[HISS] CoPtNi2 [F222] (remark: doubtful: the cell isn't fully relaxed): cell volume per atom = 13.2 Å³ per atom
[r2SCAN+rVV10] Sc2WTe5 [P1, No. 1]: cell volume per atom = 28.4 Å³ per atom
[r2SCAN meta-GGA] Pd2AuIn [P42/mmc, No. 131]: cell volume per atom = 16.8 Å³ per atom
[r2SCAN+rVV10] LiTmIn2Cl6 [P21/c, No. 14]: cell volume per atom = 25.6 Å³ per atom